Simulation summary

formula	functional	specific interface energy γ_i [J/m^2]
ErAs/InAlP₂(110) Schottky junction	r2SCAN	0.63
AuSb2 on AlGaSb2(001)	r2SCAN	0.57